DFT results

[r2SCAN+U] Ba2MnSbO6 (R-3m, #166): cell volume (hexagonal axes, 60 atoms) = 873.0 Å³
[PBE+U] K2Mn3GaO8 (C2/m, #12): cell volume V (Z = 2) = 364.6 Å³, volume per atom = 13.02 Å³
[DFT-r2SCAN] CaO (F-43m): cell volume = 141.3 Å³, number of formula units Z = 4
[DFT-PBEsol] NaOH (R3m, #160): unit cell volume (hexagonal axes, 9 atoms) = 90.67 Å³, volume per atom = 10.07 Å³
[DFT-PBEsol] LaFe2Si2 (I4/mmm, #139): volume of the conventional unit cell (10 atoms) = 157.2 Å³, volume per atom = 15.72 Å³
[DFT-r2SCAN] La3Ga5TaO14 (P321, #150): cell volume (Z = 1) = 307.7 Å³, volume per atom = 13.38 Å³
[r2SCAN+rVV10] TlGeBrF2 (P21/m, #11): cell volume (10 atoms) = 234.2 Å³, volume per atom = 23.42 Å³
[DFT-PBEsol] Ta2NbN3 (P-62m): volume of the unit cell = 63.81 Å³, number of atoms in the cell = 6
[DFT-r2SCAN] Ni4GeSi3 (R3, #146): volume of the conventional unit cell (hexagonal axes, 24 atoms) = 276.8 Å³
[DFT-r2SCAN] NbPdZn2 (Fm-3m): cell volume V = 238.6 Å³, number of formula units Z = 4
[DFT-PBE] HfZr3Se8 (C222, #21): volume of the conventional unit cell = 651.5 Å³, number of formula units Z = 2
[DFT-PBEsol] MgHf2Pt4Zn (R-3m, #166): unit cell volume (hexagonal axes) = 393.6 Å³, number of formula units Z = 3, volume per atom = 16.40 Å³
[DFT (LDA)] Ti2IrPtSi4 (Pm): unit cell volume (8 atoms) = 110.7 Å³
[DFT-PBE] Sr2HfSnO6 (I4/m, #87): volume of the conventional unit cell (20 atoms) = 276.9 Å³
[DFT-r2SCAN] Er4Mg3Si2 (Cmmm): unit cell volume = 429.7 Å³, number of formula units Z = 2
[DFT-PBE] Pb4SeS3 (Pm-3m, #221): cell volume V (8 atoms) = 225.5 Å³, volume per atom = 28.19 Å³
[DFT-r2SCAN] LaRhP (P63/mmc, #194): unit cell volume = 124.0 Å³, number of formula units Z = 2
[DFT-r2SCAN] RuCuAl (Cmcm, #63): conventional cell volume (Z = 4) = 156.7 Å³
[SevenNet-l3i5 (machine-learned potential)] NpNi2Ge2 (I4/mmm, #139) (remark: not the ground state): unit-cell volume = 162.8 Å³, number of atoms in the cell = 10
[DFT-r2SCAN] Ba3Pd4Al4 (Cmcm, #63): cell volume (Z = 4) = 1073 Å³
[DFT (LDA)] LaYAl4 (F-43m, #216): cell volume V = 488.7 Å³, number of formula units Z = 4
[DFT-PBEsol] In7P2As3Sb2 (Cm, #8): unit cell volume = 814.0 Å³, number of atoms in the cell = 28, volume per atom = 29.07 Å³
[PET-OMat-S (machine-learned potential)] LuScO3 (R3m, #160): unit cell volume (hexagonal axes) = 198.6 Å³, number of formula units Z = 3
[r2SCAN+D3(BJ)] C4H6 (C2/m, #12) (remark: doubtful): unit-cell volume = 173.9 Å³, number of formula units Z = 2
[DFT-PBEsol] Ag2ClI (P3m1, #156): cell volume = 117.6 Å³, number of formula units Z = 1
[DFT-r2SCAN] MgScIrPb (F-43m, #216): cell volume = 296.7 Å³, number of atoms in the cell = 16
[DFT-HSE06] BaFe2(P2O7)2 (P-1, #2): volume of the conventional unit cell = 287.1 Å³, number of formula units Z = 1
[DFT-r2SCAN] Zr4CdAl3C5Bi2 (P-6m2): unit cell volume = 248.4 Å³, number of atoms in the cell = 15, volume per atom = 16.56 Å³
[DFT-r2SCAN] Mg2OS (Pmmn, #59): volume of the conventional unit cell = 110.2 Å³, number of formula units Z = 2
[DFT-r2SCAN] InGaO3 (C2/c, #15): unit cell volume = 495.6 Å³, number of formula units Z = 8
[PET-OMAD-S (machine-learned potential)] SrIr2As2 (I4/mmm, #139): unit cell volume = 197.1 Å³, number of formula units Z = 2, volume per atom = 19.71 Å³
[DFT-r2SCAN] Ti4NiBi2 (I4/mcm, #140): volume of the unit cell (28 atoms) = 543.8 Å³